With r2SCAN+rVV10, we obtain for In₂S₄Te (I4/m) (at a temperature of 300 K) an intragranular κ_lat along the a axis (grain size 100 nm) of 2.5 W m⁻¹ K⁻¹, a b-axis lattice thermal conductivity of a single 100 nm grain of 2.5 W m⁻¹ K⁻¹ and a κ_L along c in a single 100 nm grain of 2.7 W m⁻¹ K⁻¹.
With r2SCAN+rVV10, we obtain for Au₂STe (Cm) (at a temperature of 600 K) an intragranular κ_lat along the a axis (grain size 100 nm) of 0.69 W m⁻¹ K⁻¹, a b-axis lattice thermal conductivity of a single 100 nm grain of 3.2 W m⁻¹ K⁻¹ and a κ_L along c in a single 100 nm grain of 1.8 W m⁻¹ K⁻¹.
With DFT (r2SCAN), we obtain for thulium sesquisulfide (Tm₂S₃) (R3̄c) (at a temperature of 300 K) an intragranular κ_lat along the a axis (grain size 100 nm) of 2.9 W m⁻¹ K⁻¹, a b-axis lattice thermal conductivity of a single 100 nm grain of 2.9 W m⁻¹ K⁻¹ and a κ_L along c in a single 100 nm grain of 3.5 W m⁻¹ K⁻¹.
Calculations on LiO₅TeV (P2₁2₁2₁) (at a temperature of 300 K) with DFT (r2SCAN) yield an intragranular κ_lat along the a axis (grain size 100 nm) of 1.4 W m⁻¹ K⁻¹, a b-axis lattice thermal conductivity of a single 100 nm grain of 1.2 W m⁻¹ K⁻¹ and a κ_L along c in a single 100 nm grain of 1.2 W m⁻¹ K⁻¹.
With DFT (r2SCAN), we obtain for reedmergnerite (BNaO₈Si₃) (at a temperature of 600 K) an intragranular κ_lat along the a axis (grain size 100 nm) of 2.4 W m⁻¹ K⁻¹, a b-axis lattice thermal conductivity of a single 100 nm grain of 2.2 W m⁻¹ K⁻¹ and a κ_L along c in a single 100 nm grain of 2.2 W m⁻¹ K⁻¹.
With r2SCAN+U, we obtain for Mn₂O₆SnZn (R3) (at a temperature of 600 K) an intragranular κ_lat along the a axis (grain size 100 nm) of 2.5 W m⁻¹ K⁻¹, a b-axis lattice thermal conductivity of a single 100 nm grain of 2.5 W m⁻¹ K⁻¹ and a κ_L along c in a single 100 nm grain of 1.8 W m⁻¹ K⁻¹.
Calculations on GeInSe₃ (P3̄1m) (at a temperature of 300 K) with r2SCAN+rVV10 yield an intragranular κ_lat along the a axis (grain size 100 nm) of 2.9 W m⁻¹ K⁻¹, a b-axis lattice thermal conductivity of a single 100 nm grain of 2.9 W m⁻¹ K⁻¹ and a κ_L along c in a single 100 nm grain of 0.62 W m⁻¹ K⁻¹.
With DFT (r2SCAN), we obtain for Li₂S₄SnSr (I4̄2m) (at a temperature of 600 K) an intragranular κ_lat along the a axis (grain size 100 nm) of 1.2 W m⁻¹ K⁻¹, a b-axis lattice thermal conductivity of a single 100 nm grain of 1.2 W m⁻¹ K⁻¹ and a κ_L along c in a single 100 nm grain of 0.87 W m⁻¹ K⁻¹.
Calculations on Ba₃In₂O₁₆P₄ (P2₁/c) (at a temperature of 300 K) with DFT (r2SCAN) yield an intragranular κ_lat along the a axis (grain size 100 nm) of 1.0 W m⁻¹ K⁻¹, a b-axis lattice thermal conductivity of a single 100 nm grain of 1.2 W m⁻¹ K⁻¹ and a κ_L along c in a single 100 nm grain of 1.4 W m⁻¹ K⁻¹.
With DFT (r2SCAN), we obtain for GeMgO₈P₂ (C2/m) (at a temperature of 300 K) an intragranular κ_lat along the a axis (grain size 100 nm) of 6.5 W m⁻¹ K⁻¹, a b-axis lattice thermal conductivity of a single 100 nm grain of 9.6 W m⁻¹ K⁻¹ and a κ_L along c in a single 100 nm grain of 4.4 W m⁻¹ K⁻¹.
With DFT (r2SCAN), we obtain for AlGaS₃ (Cc) (at a temperature of 600 K) an intragranular κ_lat along the a axis (grain size 100 nm) of 2.4 W m⁻¹ K⁻¹, a b-axis lattice thermal conductivity of a single 100 nm grain of 1.9 W m⁻¹ K⁻¹ and a κ_L along c in a single 100 nm grain of 3.1 W m⁻¹ K⁻¹.
Calculations on Ba₂Cu₂F₁₂Ni (P1̄) (at a temperature of 300 K) with r2SCAN+U yield an intragranular κ_lat along the a axis (grain size 100 nm) of 1.7 W m⁻¹ K⁻¹, a b-axis lattice thermal conductivity of a single 100 nm grain of 1.6 W m⁻¹ K⁻¹ and a κ_L along c in a single 100 nm grain of 1.3 W m⁻¹ K⁻¹.
Calculations on GeNb₂O₆ (Cc) (at a temperature of 300 K) with DFT (r2SCAN) yield an intragranular κ_lat along the a axis (grain size 100 nm) of 2.3 W m⁻¹ K⁻¹, a b-axis lattice thermal conductivity of a single 100 nm grain of 2.9 W m⁻¹ K⁻¹ and a κ_L along c in a single 100 nm grain of 3.8 W m⁻¹ K⁻¹.
With r2SCAN+rVV10, we obtain for MgHgSe2 (P-4m2) (at 300 K) an intragranular κ_lat along the a axis (grain size 100 nm) of 1.2 W m⁻¹ K⁻¹, a b-axis lattice thermal conductivity of a single 100 nm grain of 1.2 W m⁻¹ K⁻¹ and a κ_L along c in a single 100 nm grain of 0.55 W m⁻¹ K⁻¹.
Calculations on vanadium(II) selenide (VSe) (P6₃/mmc) (at a temperature of 300 K) with DFT (r2SCAN) yield an intragranular κ_lat along the a axis (grain size 100 nm) of 10 W m⁻¹ K⁻¹, a b-axis lattice thermal conductivity of a single 100 nm grain of 10 W m⁻¹ K⁻¹ and a κ_L along c in a single 100 nm grain of 18 W m⁻¹ K⁻¹.
Calculations on Cu₂In₂S₅Zn (Cm) (at a temperature of 300 K) with DFT (r2SCAN) yield an intragranular κ_lat along the a axis (grain size 100 nm) of 3.1 W m⁻¹ K⁻¹, a b-axis lattice thermal conductivity of a single 100 nm grain of 4.2 W m⁻¹ K⁻¹ and a κ_L along c in a single 100 nm grain of 3.0 W m⁻¹ K⁻¹.
With DFT (r2SCAN), we obtain for γ-trizinc bis(orthophosphate) (P2₁/c) (at a temperature of 300 K) an intragranular κ_lat along the a axis (grain size 100 nm) of 1.5 W m⁻¹ K⁻¹, a b-axis lattice thermal conductivity of a single 100 nm grain of 0.91 W m⁻¹ K⁻¹ and a κ_L along c in a single 100 nm grain of 1.4 W m⁻¹ K⁻¹.
With DFT (r2SCAN), we obtain for BaDy2O4 (Pnma) (at 600 K) an intragranular κ_lat along the a axis (grain size 100 nm) of 1.8 W m⁻¹ K⁻¹, a b-axis lattice thermal conductivity of a single 100 nm grain of 3.7 W m⁻¹ K⁻¹ and a κ_L along c in a single 100 nm grain of 1.7 W m⁻¹ K⁻¹.
With DFT (r2SCAN), we obtain for F₆PdZr (P3̄1c) (at a temperature of 300 K) an intragranular κ_lat along the a axis (grain size 100 nm) of 1.7 W m⁻¹ K⁻¹, a b-axis lattice thermal conductivity of a single 100 nm grain of 1.7 W m⁻¹ K⁻¹ and a κ_L along c in a single 100 nm grain of 3.0 W m⁻¹ K⁻¹.
With DFT (r2SCAN), we obtain for CFN₂Y (Cmcm) (at a temperature of 300 K) an intragranular κ_lat along the a axis (grain size 100 nm) of 6.9 W m⁻¹ K⁻¹, a b-axis lattice thermal conductivity of a single 100 nm grain of 3.6 W m⁻¹ K⁻¹ and a κ_L along c in a single 100 nm grain of 5.3 W m⁻¹ K⁻¹.
With DFT (r2SCAN), we obtain for As₄Be₂SiSn (I4̄) (at a temperature of 300 K) an intragranular κ_lat along the a axis (grain size 100 nm) of 12 W m⁻¹ K⁻¹, a b-axis lattice thermal conductivity of a single 100 nm grain of 12 W m⁻¹ K⁻¹ and a κ_L along c in a single 100 nm grain of 8.9 W m⁻¹ K⁻¹.
Calculations on Fe₂MgO₆S₂Sr₄ (P4̄m2) (at a temperature of 300 K) with DFT (r2SCAN) yield an intragranular κ_lat along the a axis (grain size 100 nm) of 4.4 W m⁻¹ K⁻¹, a b-axis lattice thermal conductivity of a single 100 nm grain of 4.4 W m⁻¹ K⁻¹ and a κ_L along c in a single 100 nm grain of 1.4 W m⁻¹ K⁻¹.
Calculations on CdMg₂O₃ (Cc) (at a temperature of 600 K) with DFT (r2SCAN) yield an intragranular κ_lat along the a axis (grain size 100 nm) of 5.0 W m⁻¹ K⁻¹, a b-axis lattice thermal conductivity of a single 100 nm grain of 3.9 W m⁻¹ K⁻¹ and a κ_L along c in a single 100 nm grain of 5.6 W m⁻¹ K⁻¹.
With DFT (r2SCAN), we obtain for SSe₄Zn₅ (P3m1) (at a temperature of 300 K) an intragranular κ_lat along the a axis (grain size 100 nm) of 6.6 W m⁻¹ K⁻¹, a b-axis lattice thermal conductivity of a single 100 nm grain of 6.6 W m⁻¹ K⁻¹ and a κ_L along c in a single 100 nm grain of 3.6 W m⁻¹ K⁻¹.